We ran GGA-PBEsol on Pb₃Ge₃S₂Se₂Te₂ in Cm and found that its mean distance from the Pb site to its 6 nearest neighbours is 3.043 Å.